Crystal, Symmetry, Case, Functional, Lattice thermal conductivity along the a axis [W m-1 K-1], κL along b [W m-1 K-1], κ_lat (c axis) [W m-1 K-1]
Ba3(PO4)2, R-3m, at 600 K, r2SCAN, 0.99, 0.99, 1.1